DFT results

CaCuSn3 [Cmmm], (010) surface, ending in 2 Sn over Cu by r2SCAN => WF 4.94 eV
BaCu2P4 [Fddd], (133) surface, ending in CuP2 over P by r2SCAN => WF 3.87 eV
Sn4Te5 [P-3m1], (10-10) surface, ending in Te (out of SnTe2) over SnTe (out of SnTe2) and Sn2Te by r²SCAN+rVV10 => WF 4.86 eV
ZrTiAs (zirconium titanium arsenide) [I4/mmm], (1 0 0) surface, film thickness 7.5 Å by r2SCAN => WF 3.73 eV
ZrIr<sub>2</sub>Pt intermetallic [P4/mmm], (2 1 2) surface by r2SCAN => WF 4.52 eV
Cr<sub>2</sub>CoB<sub>2</sub> (chromium cobalt boride) [P4/mbm], (1 0 1) surface, film thickness 9.1 Å by HSE06 => WF 3.95 eV
YCoSn intermetallic [Pnma], (1 0 1) surface, YSn-terminated, with Y, Co and Sn beneath by r2SCAN => WF 3.35 eV
Pd<sub>4</sub>Se (palladium selenide) [P-42<sub>1</sub>c], (1 0 0) surface by r²SCAN+rVV10 => WF 5.00 eV
Nb<sub>8</sub>Mn<sub>12</sub>Be<sub>3</sub>Al intermetallic [P2/m], (1 0 -1) surface by r2SCAN => WF 4.12 eV
Sr<sub>2</sub>Mg<sub>17</sub> intermetallic [P6<sub>3</sub>/mmc], (0001) surface, terminated by 3 Mg, with 3 Mg and 3 Mg beneath by r2SCAN => WF 3.80 eV
BaPd<sub>4</sub>Bi<sub>2</sub> intermetallic [I4/mcm], (0 0 1) surface by r2SCAN => WF 3.87 eV
Nb<sub>4</sub>CoSi (niobium cobalt silicide) [P4/mcc], (3 3 2) surface, without spin polarization by r2SCAN => WF 4.24 eV
Fe5Si [P-3m1], (01-11) surface by r2SCAN => WF 4.00 eV
TaRh6Pt5 [Cmmm], (010) surface, 17.4 Å film by r2SCAN => WF 5.17 eV
LuGa3 [P63/mmc], (20-21) surface by r2SCAN => WF 4.12 eV
Ag<sub>4</sub>Cu<sub>3</sub>F<sub>10</sub> (silver copper fluoride) [I4/mmm], (1 0 2) surface, CuF<sub>2</sub>-terminated, with AgF, AgF, CuF<sub>2</sub> and AgF beneath by r2SCAN => WF 5.51 eV
Y2PdGa [P4/mmm], (110) surface, 4.9 Å film by N12 => WF 3.06 eV
Sm<sub>2</sub>FeIr<sub>3</sub> intermetallic [R-3m], (11-23) surface by r2SCAN => WF 3.67 eV
BaLaAg<sub>2</sub>O<sub>4</sub> (barium lanthanum silver oxide) [P4/mmm], (1 0 3) surface by r2SCAN => WF 2.53 eV
Bi2AsTe [R-3m], (10-14) surface, ending in Bi over AsTe by r²SCAN+rVV10 => WF 4.16 eV
V2RhGa [I4/mmm], (100) surface, 10.3 Å film by rev-vdW-DF2 => WF 4.85 eV
B2 CoGa [Pm-3m], (221) surface by r2SCAN => WF 4.60 eV
MgCo6AsP3 [Amm2], (122) surface, ending in P over AsP by r2SCAN => WF 4.57 eV
Ca5AuZn2 [I4/mcm], (110) surface, ending in half a plane of Ca2Au2 over 2 Ca by r2SCAN => WF 2.67 eV
CsCO<sub>3</sub>(11-20) surface [R-3c], film thickness 8.9 Å by PBEsol+D3 => WF 5.93 eV
Hf<sub>5</sub>S<sub>8</sub> (hafnium sulfide) [R-3m], (10-11) surface, terminated by a half-occupied layer of S, with 3 Hf beneath by r2SCAN => WF 4.47 eV
ThNi<sub>2</sub>RuBe<sub>2</sub> intermetallic [Cmmm], (1 1 1) surface, without spin polarization by r2SCAN => WF 4.03 eV
Rh<sub>3</sub>P<sub>2</sub> (rhodium phosphide) [P-4m2], (1 0 0) surface, Rh<sub>2</sub>P-terminated, with RhP beneath by r2SCAN => WF 4.89 eV
Sc<sub>5</sub>SbS<sub>4</sub>(0 1 1) surface [Immm], terminated by a half-occupied layer of Sc, with S, Sc, S and Sc beneath by r2SCAN => WF 2.28 eV
CaTi<sub>2</sub>NbIn<sub>2</sub> intermetallic [P4/mmm], (0 0 1) surface by PBEsol => WF 2.74 eV
Mo<sub>2</sub>Be intermetallic [I4/mcm], (1 0 0) surface by r2SCAN => WF 4.33 eV
FeCoB<sub>8</sub> (iron cobalt boride) [P-4m2], (1 1 2) surface by r2SCAN => WF 4.63 eV